Formula & Symmetry & Theory & Mean interband ε2 from 800 to 2500 nm \\
\hline
Ba$_2$Pd$_3$Zn & No. 25 & r2SCAN & 13 \\
SrLaPt$_2$Ge$_4$ & No. 38 & r2SCAN & 26 \\